## Ca3Co16SnO32 (R3m)
r2SCAN+U results
cell volume (hexagonal axes, Z = 3): 1741 Å³

## CdBeS2 (Pna21)
r2SCAN+rVV10 results
volume of the conventional unit cell: 302.4 Å³
number of formula units Z: 4

## Sb4TeSe3Br4 (P3m1)
HSE06+D3 results
cell volume V (12 atoms): 375.9 Å³

## PdTi3S6 (P31m)
r²SCAN results
volume of the unit cell: 190.1 Å³
number of atoms in the cell: 10

## MgHfMn2 (Cm)
r²SCAN results
unit-cell volume (Z = 10): 713.2 Å³
volume per atom: 17.83 Å³

## LuScNb2O8 (I-4m2)
MACE-MPA-0 (machine-learned potential) results
unit-cell volume: 334.4 Å³
number of formula units Z: 2

## LuBiSe3 (P21/m)
vdW-DF3-opt2 results
volume of the conventional unit cell (10 atoms): 279.2 Å³

## Ga3AlP2As2 (P-4m2)
GGA-PBEsol results
unit-cell volume: 171.6 Å³
number of formula units Z: 1
volume per atom: 21.45 Å³

## AgZnInSe3 (C2221)
r²SCAN results
cell volume V (Z = 4): 627.8 Å³
volume per atom: 26.16 Å³

## K2HgSnSe4 (I-42m)
PET-OMAD-S (machine-learned potential) results
conventional cell volume: 444.6 Å³
number of atoms in the cell: 16
volume per atom: 27.79 Å³

## HfWO4 (P4/nmm)
PET-OMat-S (machine-learned potential) results
volume of the conventional unit cell: 129.7 Å³
number of atoms in the cell: 12

## YBiCu2S4 (P3m1)
r²SCAN results
volume of the unit cell: 167.5 Å³
number of formula units Z: 1